{"compound": "Hf2AgAu", "space_group": "Pmma", "method": "DFT (r2SCAN)", "unit cell volume (Z = 2) [Å³]": 154.1}
{"compound": "HgAlSe", "space_group": "P-6m2", "method": "DFT (PBEsol)", "unit-cell volume (6 atoms) [Å³]": 159.0}
{"compound": "hexagonal WSi2", "space_group": "P6_422", "method": "DFT (PBEsol)", "unit cell volume [Å³]": 120.2, "number of atoms in the cell": 9}
{"compound": "RbCaSbBr6", "space_group": "P312", "method": "optB86b-vdW", "unit-cell volume [Å³]": 337.1, "number of atoms in the cell": 9}
{"compound": "Ta4C3", "space_group": "R3m", "method": "DFT (r2SCAN)", "unit cell volume (hexagonal axes) [Å³]": 258.1, "number of formula units Z": 3}
{"compound": "Ge2Sn", "space_group": "P3m1", "method": "DFT (r2SCAN)", "volume of the unit cell (Z = 2) [Å³]": 161.0}
{"compound": "ZrTiVO6", "space_group": "Pmn2_1", "method": "r²SCAN+U", "unit cell volume [Å³]": 376.6, "number of atoms in the cell": 36}
{"compound": "NaBaAs", "space_group": "F-43m", "method": "DFT (r2SCAN)", "volume of the unit cell (12 atoms) [Å³]": 419.3}
{"compound": "alpha-GeSe", "method": "r²SCAN+rVV10", "cell volume (8 atoms) [Å³]": 189.2}
{"compound": "Pr6CoBr10", "space_group": "P-1", "method": "r²SCAN+rVV10", "cell volume [Å³]": 574.3, "number of formula units Z": 1}
{"compound": "ZnSO4", "space_group": "I-4", "method": "DFT (r2SCAN)", "unit-cell volume [Å³]": 179.4, "number of formula units Z": 2}
{"compound": "WCr2", "space_group": "Fd-3m", "method": "hybrid DFT (HSE06)", "cell volume V (Z = 8) [Å³]": 304.9}